a learned potential, harmonic, on a structure that the potential relaxed and DFT didn't run on Y2C in R-3m, element: C finished: first phononic band gap edge ratio from a machine-learned interatomic potential (upper/lower, 1 when there is no gap) = 1.31, ZPE (MLIP) = 43.3 meV atom⁻¹, vibrational entropy at 298 K by a learned potential = 82.5 J/(mol K), C phonon band center (MLIP) = 395 1/cm, 1D u_rms (C, 298 K, ML potential) = 0.087 Å
PET-MAD, harmonic, on a structure that the potential relaxed and DFT didn't run on GeTaO4 in Fmm2 finished: first phononic band gap edge ratio from a machine-learned interatomic potential (upper/lower, 1 when there is no gap) = 1, ZPE (MLIP) = 70.1 meV atom⁻¹, vibrational entropy at 298 K by a learned potential = 113.4 J/(mol K)
a learned potential, harmonic, on a structure that the potential relaxed and DFT didn't run on ordered Hf0.25Ti0.75N in Cmmm finished: first phononic band gap edge ratio from a machine-learned interatomic potential (upper/lower, 1 when there is no gap) = 1.61, ZPE (MLIP) = 71.1 meV atom⁻¹, vibrational entropy at 298 K by a learned potential = 33.4 J/(mol K)
PET-OMat, harmonic, on a structure that the potential relaxed and DFT didn't run on Sr3IrO5 in C2/c finished: first phononic band gap edge ratio from a machine-learned interatomic potential (upper/lower, 1 when there is no gap) = 1, ZPE (MLIP) = 48.1 meV atom⁻¹, vibrational entropy at 298 K by a learned potential = 238.5 J/(mol K)
a learned potential, harmonic, on a structure that the potential relaxed and DFT didn't run on BaNi5Ge3 in Cmcm finished: first phononic band gap edge ratio from a machine-learned interatomic potential (upper/lower, 1 when there is no gap) = 1, ZPE (MLIP) = 32.5 meV atom⁻¹, vibrational entropy at 298 K by a learned potential = 289.8 J/(mol K)
PET-OMat, harmonic, on a structure that the potential relaxed and DFT didn't run on NdHfAl2 in R-3m finished: first phononic band gap edge ratio from a machine-learned interatomic potential (upper/lower, 1 when there is no gap) = 1.17, ZPE (MLIP) = 30.3 meV atom⁻¹, vibrational entropy at 298 K by a learned potential = 143.2 J/(mol K)
PET-MAD, harmonic, on a structure that the potential relaxed and DFT didn't run on Sr2SbF in Cmcm finished: first phononic band gap edge ratio from a machine-learned interatomic potential (upper/lower, 1 when there is no gap) = 1.09, ZPE (MLIP) = 25.8 meV atom⁻¹, vibrational entropy at 298 K by a learned potential = 156.0 J/(mol K)
PET-MAD, harmonic, on a structure that the potential relaxed and DFT didn't run on LaHfSbO6 in P21/c finished: first phononic band gap edge ratio from a machine-learned interatomic potential (upper/lower, 1 when there is no gap) = 1, ZPE (MLIP) = 64.3 meV atom⁻¹, vibrational entropy at 298 K by a learned potential = 181.8 J/(mol K)
a learned potential, harmonic, on a structure that the potential relaxed and DFT didn't run on LaBiAl2O6 in R3 finished: first phononic band gap edge ratio from a machine-learned interatomic potential (upper/lower, 1 when there is no gap) = 1.03, ZPE (MLIP) = 69.6 meV atom⁻¹, vibrational entropy at 298 K by a learned potential = 187 J/(mol K)
PET-OMat, harmonic, on a structure that the potential relaxed and DFT didn't run on LiHoCdP2 in P3m1 finished: first phononic band gap edge ratio from a machine-learned interatomic potential (upper/lower, 1 when there is no gap) = 1.25, ZPE (MLIP) = 36.9 meV atom⁻¹, vibrational entropy at 298 K by a learned potential = 157.5 J/(mol K)
PET-MAD, harmonic, on a structure that the potential relaxed and DFT didn't run on Bi3GaSe6 in P21/m finished: first phononic band gap edge ratio from a machine-learned interatomic potential (upper/lower, 1 when there is no gap) = 1.08, ZPE (MLIP) = 21.3 meV atom⁻¹, vibrational entropy at 298 K by a learned potential = 443 J/(mol K)
a learned potential, harmonic, on a structure that the potential relaxed and DFT didn't run on Ti5GaSb3 in P63/mcm finished: first phononic band gap edge ratio from a machine-learned interatomic potential (upper/lower, 1 when there is no gap) = 1, ZPE (MLIP) = 35.2 meV atom⁻¹, vibrational entropy at 298 K by a learned potential = 270.0 J/(mol K)
PET-MAD, harmonic, on a structure that the potential relaxed and DFT didn't run on MoSiO5 in P4/n finished: first phononic band gap edge ratio from a machine-learned interatomic potential (upper/lower, 1 when there is no gap) = 1.09, ZPE (MLIP) = 85.3 meV atom⁻¹, vibrational entropy at 298 K by a learned potential = 113.4 J/(mol K)
PET-MAD, harmonic, on a structure that the potential relaxed and DFT didn't run on InAlSnO4 in C2/m finished: first phononic band gap edge ratio from a machine-learned interatomic potential (upper/lower, 1 when there is no gap) = 1.02, ZPE (MLIP) = 67.3 meV atom⁻¹, vibrational entropy at 298 K by a learned potential = 139.3 J/(mol K)
PET-OMat, harmonic, on a structure that the potential relaxed and DFT didn't run on Hf3O5 in P21 finished: first phononic band gap edge ratio from a machine-learned interatomic potential (upper/lower, 1 when there is no gap) = 1, ZPE (MLIP) = 62.4 meV atom⁻¹, vibrational entropy at 298 K by a learned potential = 170.4 J/(mol K)
a learned potential, harmonic, on a structure that the potential relaxed and DFT didn't run on SrCaPb2O6 in R3 finished: first phononic band gap edge ratio from a machine-learned interatomic potential (upper/lower, 1 when there is no gap) = 1.04, ZPE (MLIP) = 55.8 meV atom⁻¹, vibrational entropy at 298 K by a learned potential = 231 J/(mol K)
PET-MAD, harmonic, on a structure that the potential relaxed and DFT didn't run on Rh2Sn6Ge in P-3m1 finished: first phononic band gap edge ratio from a machine-learned interatomic potential (upper/lower, 1 when there is no gap) = 1.12, ZPE (MLIP) = 24.1 meV atom⁻¹, vibrational entropy at 298 K by a learned potential = 358.2 J/(mol K)
PET-MAD, harmonic, on a structure that the potential relaxed and DFT didn't run on Pt4CuSb3 in P63/mmc finished: first phononic band gap edge ratio from a machine-learned interatomic potential (upper/lower, 1 when there is no gap) = 1, ZPE (MLIP) = 21.7 meV atom⁻¹, vibrational entropy at 298 K by a learned potential = 336.0 J/(mol K)
a learned potential, harmonic, on a structure that the potential relaxed and DFT didn't run on Cs4FeMo3O12 in Cc finished: first phononic band gap edge ratio from a machine-learned interatomic potential (upper/lower, 1 when there is no gap) = 1.2, ZPE (MLIP) = 57.1 meV atom⁻¹, vibrational entropy at 298 K by a learned potential = 616 J/(mol K)
a learned potential, harmonic, on a structure that the potential relaxed and DFT didn't run on Sc3BeB5 in P-62m finished: first phononic band gap edge ratio from a machine-learned interatomic potential (upper/lower, 1 when there is no gap) = 1, ZPE (MLIP) = 86.5 meV atom⁻¹, vibrational entropy at 298 K by a learned potential = 108.0 J/(mol K)
a learned potential, harmonic, on a structure that the potential relaxed and DFT didn't run on InGeO3 in P-31m finished: first phononic band gap edge ratio from a machine-learned interatomic potential (upper/lower, 1 when there is no gap) = 1.09, ZPE (MLIP) = 74.0 meV atom⁻¹, vibrational entropy at 298 K by a learned potential = 89.5 J/(mol K)
PET-MAD, harmonic, on a structure that the potential relaxed and DFT didn't run on RuNb2O6 in Pbcn finished: first phononic band gap edge ratio from a machine-learned interatomic potential (upper/lower, 1 when there is no gap) = 1.03, ZPE (MLIP) = 66.7 meV atom⁻¹, vibrational entropy at 298 K by a learned potential = 163.8 J/(mol K)
a learned potential, harmonic, on a structure that the potential relaxed and DFT didn't run on 8H-silicon carbide (SiC) finished: first phononic band gap edge ratio from a machine-learned interatomic potential (upper/lower, 1 when there is no gap) = 1.17, ZPE (MLIP) = 113.2 meV atom⁻¹, vibrational entropy at 298 K by a learned potential = 16.0 J/(mol K); vs experiment: SiC (α, P63mc): standard entropy = 16.6 J/(mol K) (298 K)
a learned potential, harmonic, on a structure that the potential relaxed and DFT didn't run on AlN in F-43m finished: first phononic band gap edge ratio from a machine-learned interatomic potential (upper/lower, 1 when there is no gap) = 1.09, ZPE (MLIP) = 99.8 meV atom⁻¹, vibrational entropy at 298 K by a learned potential = 19.4 J/(mol K); vs experiment: AlN (P63mc): standard entropy = 20.2 J/(mol K) (single crystal, 298 K)